## TbOsB$_{2}$ (Pnma)
r²SCAN results
states at Fermi level with spin-orbit coupling: 0.32 per eV per atom

## YAgIn$_{6}$ (Cmmm)
r²SCAN results
states at the Fermi level per eV per atom of its element (Y 4d): 0.85
states at the Fermi level per eV per atom of its element (Ag 4d): 0.052
states at the Fermi level per eV per atom of its element (In 5s): 0.11
states at the Fermi level per eV per atom of its element (In 5p): 0.36

## AsS2 (P21), Cl on S's site, site 2a at 0.32 0.51 0.44, in the growth that favours it most
r2SCAN+rVV10 with HSE06 band edges results
formation energy with Fermi level at valence band top (charge +1): -0.04 eV
formation energy with Fermi level at valence band top (charge 0): 1.31 eV
formation energy with Fermi level at valence band top (charge -1): 2.18 eV

## CrW$_{3}$O$_{12}$ (P1)
r²SCAN results
bulk over shear modulus: 1.08
longitudinal sound speed: 3.91 km/s
transverse sound speed: 2.52 km/s
mean sound speed: 2.77 km/s
Debye temperature: 352 K
minimum lattice thermal conductivity: 0.91 W/(m K)

## YAs/Si (001) Schottky junction
r2SCAN with HSE06 band edges results
remark: this method failed its lab check
electron barrier: 0.22 eV
hole barrier: 0.90 eV

## Sn$_{4}$SiGe$_{3}$ (R3m), -0.75% uniaxial deformation along [0001]
PBEsol results
density of states within about 0.2 eV of the Fermi level: 0.130 states/eV per atom
energy relative to the unstrained cell: 0.477 meV/atom
uniaxial stress, positive in tension: -0.632 GPa

## WO$_{2}$(SeO$_{3}$) (Cc), electron transport
HSE06+SOC results
highest power factor over relaxation time (300 K): 28 ×10¹⁰ W/(m K² s)
highest power factor over relaxation time (600 K): 41 ×10¹⁰ W/(m K² s)
highest power factor over relaxation time (900 K): 49 ×10¹⁰ W/(m K² s)

## Ba$_{2}$PdGa$_{3}$ (Pmm2)
r²SCAN results
net moment: 0.00 μB per atom

## Ca$_{2}$Pd$_{2}$Sn (C2/c)
r²SCAN results
states at Fermi level with spin-orbit coupling: 0.63 per eV per atom

## LiOsCl$_{6}$ (R$\bar{3}$m), under an applied pressure of 1 GPa
PBEsol results
volume: 26.5 Å³ per atom

## MgZrIrCo (P4$_{2}$/mmc)
r²SCAN results
remark: doubtful
energy relative to the F-43m order: 37.72 meV/atom

## La$_{2}$RhAu$_{3}$ (Pmm2)
r²SCAN results
reflectance (450 nm): 46 %
reflectance (550 nm): 50 %
reflectance (633 nm): 49 %
reflectance (650 nm): 49 %

## CeZnGeO (P4/nmm)
r²SCAN results
absorption of a small sphere in water (400 to 700 nm): 19 μm²/μm³
absorption of a small sphere in water (700 to 1350 nm): 5.9 μm²/μm³

## Ca$_{2}$MgMnSe$_{4}$ (P2/m), evaluated at temperature T = 300 K
r²SCAN results
lattice thermal conductivity (a): 3.7 W/(m K)
lattice thermal conductivity (b): 3.1 W/(m K)
lattice thermal conductivity (c): 3.4 W/(m K)

## P42/nmc Zn3P2(001) on P4mm BaTiO3(100)
r2SCAN+rVV10 results
work of separation: 0.953 J/m²
shortest distance across: 1.94 Å
interface dipole: 2.36 eV

## Ba$_{3}$Pt$_{2}$ZrO$_{9}$ (P6$_{3}$/mmc), evaluated at temperature T = 600 K
r²SCAN results
lattice thermal conductivity within one 100 nm grain (a): 1.6 W/(m K)
lattice thermal conductivity within one 100 nm grain (b): 1.6 W/(m K)
lattice thermal conductivity within one 100 nm grain (c): 1.9 W/(m K)

## Sr$_{2}$Au$_{4}$InGe$_{3}$ (P$\bar{4}$m2)
r²SCAN results
elastic constant (C11): 114 GPa
elastic constant (C12): 42.9 GPa
elastic constant (C13): 68.1 GPa
elastic constant (C33): 116 GPa
elastic constant (C44): 29.4 GPa
elastic constant (C66): 21.8 GPa

## Ba2ScAlS5 (Cmc21)
r2SCAN+rVV10 shifted to the HSE06 gap results
onset of direct absorption at 1 per μm: 3.45 eV
calculated onset above band gap: 0.55 eV
onset of direct absorption at 10 per μm: 4.06 eV
direct absorption at 589 nm: 0.00 per μm
efficiency of an ideal solar cell 0.5 μm thick by direct absorption: 1.9 %

## C$_{6}$H$_{13}$N$_{15}$O$_{5}$ (P$\bar{1}$)
r2SCAN+rVV10 results
nearest neighbours (H–O): 0.97 Å
nearest neighbours (H–N): 1.01 Å
nearest neighbours (C–H): 1.09 Å
nearest neighbours (O–N): 1.24 Å
nearest neighbours (C–N): 1.31 Å
nearest neighbours (N–N): 1.31 Å

## Hg$_{2}$Zn$_{3}$S$_{5}$ (Cm), Al$_{\mathrm{Zn}}$ (site 3 of 3), on 1 of 9 sublattice sites
r²SCAN results
substitution energy: 0.09 eV

## Sb$_{2}$AsTeS (C2/m)
PBEsol+D3(BJ) results
density of states within about 0.4 eV of the Fermi level: 0.101 states/eV per atom

## TaV6Ru5 (Immm)
r²SCAN results
magnetisation: 0.15 T
spin polarisation at Fermi level: 60 %

## CaNi$_{2}$As$_{2}$ (P4/nmm), under biaxial strain of -3% in the (001) plane
r²SCAN results
remark: doubtful: the k-mesh, or the interpolation on it, may be too coarse
density of states within about 0.2 eV of the Fermi level: 0.559 states/eV per atom

## Ru2Ag3As5 (Pnma)
r2SCAN+rVV10 results
volume: 18.0 Å³ per atom

## Li3RhH4 (Cmcm)
HSE06+SOC results
undoped conductivity over relaxation time (a, 600 K): 0.0046 ×10¹⁸ per Ω m s
undoped conductivity over relaxation time (a, 900 K): 0.20 ×10¹⁸ per Ω m s
undoped conductivity over relaxation time (b, 600 K): 0.00039 ×10¹⁸ per Ω m s
undoped conductivity over relaxation time (b, 900 K): 0.015 ×10¹⁸ per Ω m s
undoped conductivity over relaxation time (c, 600 K): 0.00023 ×10¹⁸ per Ω m s
undoped conductivity over relaxation time (c, 900 K): 0.0087 ×10¹⁸ per Ω m s

## CaScO(AsO4) (C2/c)
r²SCAN results
energy above hull: 24 meV/atom
cohesive energy: 5.65 eV/atom
density: 3.83 g/cm³

## GeSiON$_{2}$ (P2$_{1}$)
r²SCAN results
remark: signs depend on the cell's orientation
Pockels coefficient (r63): 0.11 pm/V
Pockels coefficient (r41): 0.06 pm/V

## KGdO$_{2}$ (P6$_{3}$/mmc)
r²SCAN results
electron mass (in the ab plane): 0.99 m_e
electron mass (along c): 0.85 m_e

## Mn(H2PO4)2·2H2O (P21/c), (11-1) surface, ending in H over half a plane of O, O, H, P, H, H2O, O, half a plane of O, H, H, O, O and O
r2SCAN+U+rVV10 results
surface energy: 0.46 J/m²

## Rb2V3F8 (C2/m)
r2SCAN+U results
nearest neighbours (V–F): 2.07 Å
nearest neighbours (Rb–F): 2.68 Å

## Ca$_{2}$TaPt$_{3}$Si$_{4}$ (P$\bar{4}$m2)
r²SCAN results
permittivity at 633 nm (ε1): -0.80
permittivity at 633 nm (ε2): 19

## HfRhIrZn (F$\bar{4}$3m)
PBEsol+SOC results
phonon energy below which half of the resistivity at 77 K lies: 11 meV